{"formula": "tetragonal lanthanum scandium phosphide LaScP2", "sg": "P4/mmm", "xc": "mBEEF", "unit cell volume (4 atoms) [Å³]": 94.86, "volume per atom [Å³]": 23.72}
{"formula": "monoclinic cadmium manganese telluride CdMnTe2", "sg": "Cm", "xc": "SevenNet-0 (machine-learned potential)", "unit cell volume (Z = 2) [Å³]": 273.2}